We ran hybrid DFT (HSE06) on O on S's site next to a vacancy of W in 2H-WS2 (P63/mmc) and found that its acceptor ionization energy (0/1-) is 0.17 eV, its (0/1-) defect level below the bottom of the conduction band is 1.34 eV, its (1-/2-) defect level above the top of the valence band is 0.80 eV and its (1-/2-) defect level below the bottom of the conduction band is 0.71 eV.